Simulation summary

K2PBr5 (I4mm) by r2SCAN+D3(BJ) → cell volume V 520.8 Å³, number of formula units Z 2, volume per atom 32.55 Å³
ordered In0.5Al0.5As (P3m1) by rSCAN → unit cell volume (4 atoms) 102.0 Å³
SrMnTeO6 (P312) by r2SCAN+rVV10 → unit cell volume 119.6 Å³, number of atoms in the cell 9, volume per atom 13.29 Å³
NbRhAl5 (P4/mmm) by PET-OMAD-S (machine-learned potential) → cell volume (Z = 1) 111.6 Å³
CdHg3Te4 (Pmn21) by Stillinger-Weber (force field) → unit-cell volume 540.3 Å³, number of atoms in the cell 16
Ni3In2S2 shandite by DFT (r2SCAN) → volume of the conventional unit cell (hexagonal axes, Z = 3) 337.5 Å³, volume per atom 16.07 Å³
CdZnSn2O6 (R3) by DFT (PBE) → unit cell volume (hexagonal axes) 382.0 Å³, number of formula units Z 3
Cu2HgSiS4 (Pmn21) by DFT (r2SCAN) → volume of the unit cell (16 atoms) 307.5 Å³, volume per atom 19.22 Å³
indium monobismuthide (InBi) (P63mc) by DFT (PBEsol) → cell volume 153.9 Å³, number of atoms in the cell 4
VMoO2 (Pc) by r2SCAN+U → cell volume 100.8 Å³, number of atoms in the cell 8
Sc3Sn4B (P1) by DFT (r2SCAN) → cell volume 1346 Å³, number of formula units Z 8, volume per atom 21.03 Å³
cobalt monosulfide (CoS) (C2/m) by r2SCAN+rVV10 → unit-cell volume 132.6 Å³, number of formula units Z 4, volume per atom 16.57 Å³
Ba (Im-3m) by r2SCAN+D3(BJ)-ATM → cell volume (2 atoms) 126.7 Å³
silicon(IV) selenide (SiSe2) (Ibam) by HSE06+D3 → volume of the conventional unit cell (Z = 4) 359.7 Å³, volume per atom 29.97 Å³
cubic perovskite BaMoO3 (Pm-3m) by DFT (PBE) → unit cell volume (5 atoms) 67.49 Å³
V7Pd9 (I4/mmm) by DFT (PBEsol) → cell volume V 439.6 Å³, number of atoms in the cell 32
NbPdS2 (P-6m2) by DFT (r2SCAN) → unit cell volume 71.91 Å³, number of formula units Z 1
SrBeSbH (P3m1) by hybrid DFT (HSE06) → cell volume V (Z = 1) 76.13 Å³
Hf3N (P6322) by DFT (r2SCAN) → cell volume (8 atoms) 139.0 Å³
ordered Sc2P0.5As0.5Bi (P2/m) by r2SCAN+SOC → cell volume (8 atoms) 184.2 Å³, volume per atom 23.02 Å³
BaSrZn (P4/mmm) by DFT (r2SCAN) → cell volume 243.8 Å³, number of formula units Z 2
Ge2Si5C5 (P3m1) by rev-vdW-DF2 → volume of the unit cell 163.2 Å³, number of atoms in the cell 12
Sr3MnBi2O9 (P-3m1) by hybrid DFT (HSE06) → unit cell volume (15 atoms) 210.1 Å³
TiVO4 (P-421m) by DFT (PBE) → cell volume V (Z = 2) 124.0 Å³, volume per atom 10.34 Å³
sodium stannite (Na2SnO2) (Pbca) by r2SCAN+rVV10 → unit cell volume (40 atoms) 640.0 Å³
Sn2Si5 (R3m) by DFT (PBE) → cell volume V (hexagonal axes) 1031 Å³, number of formula units Z 6, volume per atom 24.55 Å³
ScNiB3 (R-3m) by DFT (r2SCAN) → unit cell volume (hexagonal axes) 279.3 Å³, number of atoms in the cell 30
Rb2YGaBr6 (R-3) by DFT (PBEsol) → unit cell volume (hexagonal axes) 1070 Å³, number of formula units Z 3
CoMo2Si2 (C2/m) by PET-OMat-S (machine-learned potential) → unit cell volume 267.7 Å³, number of atoms in the cell 20
HfSiC2 (P3m1) by DFT (PBEsol) → unit-cell volume 51.83 Å³, number of atoms in the cell 4
PmAu4Zn2 (I4/mmm) by DFT (r2SCAN) → unit cell volume (14 atoms) 258.3 Å³
Ir2AsO5 (Pnma) by r2SCAN+rVV10 → unit cell volume 362.9 Å³, number of atoms in the cell 32